Computed values

According to MACE-MPA-0 (machine-learned potential), Fe2GaP (P21) has a cell volume V of 92.49 Å³ and a number of formula units Z of 2.

According to PBEsol, Ti5AgSb3 (P63/mcm) has a unit cell volume of 319.3 Å³ and a number of atoms in the cell of 18.

At the RPBE level, thiospinel FeCo2S4 shows a unit-cell volume (56 atoms) of 823.9 Å³ and a volume per atom of 14.71 Å³.

According to r²SCAN, Mg3TcH7 (P63/mmc) has a unit-cell volume of 209.2 Å³, a number of formula units Z of 2 and a volume per atom of 9.510 Å³.

According to PBEsol, Bi3AlO6 (R3) has a cell volume V (hexagonal axes) of 421.1 Å³ and a number of atoms in the cell of 30.

According to LDA, Hf4Fe2PdPtSb4 (I-4) has a unit-cell volume (Z = 2) of 458.1 Å³ and a volume per atom of 19.09 Å³.

According to r²SCAN, CsCl-type SmRh has a unit-cell volume of 42.14 Å³, a number of atoms in the cell of 2 and a volume per atom of 21.07 Å³.

At the PET-OMat-S (machine-learned potential) level, Y2Pt2In (Immm) shows a unit-cell volume of 223.3 Å³ and a number of formula units Z of 2.

At the MACE-MPA-0 (machine-learned potential) level, LaPb2 (I41/amd) shows a volume of the unit cell (12 atoms) of 408.7 Å³.

According to PBEsol, V5Al (Cmmm) has a volume of the unit cell of 159.5 Å³, a number of atoms in the cell of 12 and a volume per atom of 13.29 Å³.

At the r²SCAN level, BeSnP2 (P-4m2) shows a cell volume (Z = 1) of 80.20 Å³.

At the PBEsol level, BaCu2PAs (P4mm) shows a cell volume V (5 atoms) of 115.2 Å³ and a volume per atom of 23.04 Å³.

According to r²SCAN+rVV10, CsSnBrCl2 (P4/mbm) has a unit cell volume (10 atoms) of 344.8 Å³ and a volume per atom of 34.48 Å³.

According to LDA, Ca2MgTe3 (P-3m1) has a volume of the unit cell of 169.5 Å³ and a number of atoms in the cell of 6.

According to r²SCAN, CuAgZnSiS4 (I-4) has a conventional cell volume (16 atoms) of 308.7 Å³.

At the r²SCAN+SOC level, HfTa2W3 (Cmm2) shows a cell volume V of 208.2 Å³ and a number of atoms in the cell of 12.

At the optPBE-vdW level, BaSrSTe (R3m) shows a volume of the unit cell (hexagonal axes, 12 atoms) of 425.5 Å³.

According to r²SCAN, LiB5O7(OH)2 (P21/c) has a unit-cell volume (Z = 4) of 677.3 Å³.

According to HSE06, alpha′-Ag3In (Pm-3m) has a unit cell volume of 74.64 Å³, a number of formula units Z of 1 and a volume per atom of 18.66 Å³.

According to BEEF-vdW, MgZn3S3Se (Cm) has a cell volume V of 352.2 Å³ and a number of formula units Z of 2.

At the r²SCAN level, Si2CGe (Pmn21) shows a unit-cell volume (8 atoms) of 118.8 Å³.

At the EAM (force field) level, NiAgCu2 (P2/m) shows a cell volume of 53.36 Å³ and a number of atoms in the cell of 4.

At the PBEsol level, BaCaHf2O6 (I-42m) shows a unit cell volume (20 atoms) of 271.2 Å³ and a volume per atom of 13.56 Å³.

According to LDA, B2Se3 (P3121) has a conventional cell volume of 299.7 Å³ and a number of formula units Z of 3.

At the r²SCAN+rVV10 level, LiPtCl4 (C2/c) shows a unit-cell volume (24 atoms) of 509.5 Å³.

According to EAM (force field), Fe3Pt2Ni3 (R3m) has a volume of the unit cell (hexagonal axes) of 288.3 Å³ and a number of atoms in the cell of 24.

According to r²SCAN+U, Zn2MnTa2O8 (C2/c) has a cell volume V of 599.6 Å³ and a number of formula units Z of 4.

At the PBEsol level, AuIn2Sb2 (Aea2) shows a unit-cell volume (20 atoms) of 494.3 Å³ and a volume per atom of 24.72 Å³.

At the optB86b-vdW level, rhombohedral KNbO3 (R3m) shows a unit cell volume (hexagonal axes) of 199.4 Å³ and a number of atoms in the cell of 15.

At the r²SCAN level, ScFe6Sn4Ge2 (P6/mmm) shows a unit cell volume (13 atoms) of 206.4 Å³.

At the WC level, Cd3Te2Se (Cm) shows a conventional cell volume of 775.7 Å³ and a number of atoms in the cell of 24.

At the r²SCAN level, TiFe2 (P63/mmc) shows a unit cell volume of 318.5 Å³ and a number of atoms in the cell of 24.